Simulation summary

Compound, Space group, Theory, Result
Cs2GeO3, No. 12, r2SCAN+rVV10, cell volume V 570.2 Å³; number of atoms in the cell 24
ordered Zr1.5Ti0.5N, No. 38, DFT (PBEsol), volume of the unit cell (12 atoms) 177.5 Å³
BiAlZr2Te2, No. 115, DFT (PBEsol), unit cell volume 138.9 Å³; number of formula units Z 1
AgUSi, No. 194, DFT (PBEsol), unit cell volume 107.8 Å³; number of atoms in the cell 6
Mg3ZnSr3Si2, No. 189, PBEsol+D3(BJ), conventional cell volume 217.7 Å³; number of atoms in the cell 9
NiRuSi2, No. 31, SevenNet-0 (machine-learned potential), unit-cell volume 104.4 Å³; number of atoms in the cell 8
AlBNAs, P3m1, DFT (PBEsol), unit cell volume 150.4 Å³; number of atoms in the cell 12
Rb3YAs2O8, No. 164, DFT (r2SCAN), conventional cell volume 241.9 Å³; number of formula units Z 1; volume per atom 17.28 Å³
RuSrTeO6, No. 149, TPSSh, volume of the unit cell (Z = 1) 129.2 Å³
Al6Co5, No. 71, DFT (r2SCAN), unit-cell volume 266.8 Å³; number of atoms in the cell 22
LaBiB2O6, No. 7, DFT (PBE), unit cell volume 251.8 Å³; number of atoms in the cell 20
ZnTe, F-43m, rSCAN, cell volume 226.4 Å³; number of atoms in the cell 8
GeFBr, No. 31, rVV10, unit-cell volume 131.0 Å³; number of atoms in the cell 6; volume per atom 21.83 Å³
Sn2CuPt, No. 58, DFT (PBE), cell volume 160.1 Å³; number of formula units Z 2
Al3Mg4Ge4, No. 12, DFT (r2SCAN), cell volume V 410.1 Å³; number of formula units Z 2
stillwellite-type PrGeBO5, P31, r2SCAN+rVV10, cell volume (Z = 3) 284.6 Å³
MnNd6Si2S14, No. 143, DFT (PBE), volume of the conventional unit cell 517.7 Å³; number of atoms in the cell 23
InB3P2As2, No. 8, DFT (r2SCAN), conventional cell volume (16 atoms) 252.0 Å³
SnGeO4, Cmmm, SevenNet-0+D3(BJ) (machine-learned potential), unit-cell volume 131.7 Å³; number of atoms in the cell 12; volume per atom 10.97 Å³
TaKF6, No. 132, DFT (PBEsol), conventional cell volume 274.4 Å³; number of formula units Z 2
W2CaB6, No. 71, DFT (r2SCAN), unit-cell volume (18 atoms) 187.0 Å³; volume per atom 10.39 Å³
NiPSe, No. 198, DFT (r2SCAN), unit cell volume (Z = 4) 185.0 Å³; volume per atom 15.42 Å³
Ru2CaSe5, No. 29, DFT (r2SCAN), volume of the conventional unit cell (Z = 4) 655.4 Å³
C18H16N4S2, P21/c, HSE06+D3, cell volume V 818.4 Å³; number of atoms in the cell 80; volume per atom 10.23 Å³
Li4HgP2, R-3m, GAM, unit cell volume (hexagonal axes) 411.8 Å³; number of formula units Z 3; volume per atom 19.61 Å³
Au2HgGeTe3S, No. 8, r2SCAN+rVV10, volume of the conventional unit cell (16 atoms) 453.0 Å³; volume per atom 28.31 Å³
AuBa2, No. 225, DFT-LDA, cell volume 458.4 Å³; number of atoms in the cell 12; volume per atom 38.20 Å³
AgPd4Sr, No. 216, GAM, conventional cell volume (24 atoms) 483.8 Å³; volume per atom 20.16 Å³
GdK3O3, No. 12, DFT (r2SCAN), unit cell volume 608.4 Å³; number of atoms in the cell 28
ScRuGa3, Pm-3m, DFT (r2SCAN), volume of the unit cell 240.5 Å³; number of atoms in the cell 15
Y2ScInN4, R-3m, DFT-LDA, unit-cell volume (hexagonal axes) 305.7 Å³; number of formula units Z 3
Zr3Sc2Y3N8, No. 166, DFT (r2SCAN), unit cell volume (hexagonal axes) 612.5 Å³; number of atoms in the cell 48; volume per atom 12.76 Å³